First-principles data

crystal & space group & functional & electrons per atom (filled shells, O 2p) & band centre from the Fermi level (filled shells, O 2p) [eV] \\
\hline
As5 Ba8 O1 & I-4 & r²SCAN+rVV10 & 5.3 & -2.05 \\